Computed values

- Fr2MnI2Cl4 in I4/mmm, no. 139, -1% biaxial strain parallel to (001): HSEsol net magnetic moment μ 0.33 μB per atom
- manganese fluoride (MnF3) in C2/c, no. 15, (11-1)-oriented surface, top layer F, then 2 F, from the bulk band edges: r2SCAN+U surface electron affinity χ 7.61 eV